Computed values

HSE12s run on LaCo2As2 (Fmmm) (remark: doubtful) finished: cell volume V = 386.4 Å³, number of atoms in the cell = 20
HISS run on Cu₂MnSiSe₂Te₂ (Fmm2) finished: cell volume V (32 atoms) = 789.2 Å³
HSE06 run on Cs2HgF5 (P4/mmm) finished: cell volume V = 194.5 Å³, number of atoms in the cell = 8
HSE06 run on tetragonal Na3PS4 (P-421c) finished: cell volume V = 346.2 Å³, number of atoms in the cell = 16
PET-MAD-S 1.6 (machine-learned potential) run on Cs₃RbBa₄I₁₂ (Pm) finished: cell volume V (20 atoms) = 992.0 Å³
vdW-DF-cx run on Zr₆GaGe (P6̄m2) finished: cell volume V = 159.7 Å³, number of formula units Z = 1
MS-B86bl run on LiVTe₂ (P6₃/mmc) finished: cell volume V (Z = 2) = 172.1 Å³
MACE-MPA-0 (machine-learned potential) run on TaMo₂Co₈Ni (Pmm2) finished: cell volume V (12 atoms) = 141.5 Å³
r2SCAN run on NaLaTi2O6 (Imm2) finished: cell volume V (20 atoms) = 230.6 Å³, volume per atom = 11.53 Å³
PBEsol run on Sr₂CaLaIr (P4/mmm) finished: cell volume V = 193.5 Å³, number of formula units Z = 1
AM05 run on FePt₅ (Cmmm) finished: cell volume V = 173.4 Å³, number of atoms in the cell = 12, volume per atom = 14.45 Å³
MS2 run on high tridymite (silicon(IV) oxide) finished: cell volume V (Z = 4) = 202.4 Å³, volume per atom = 16.87 Å³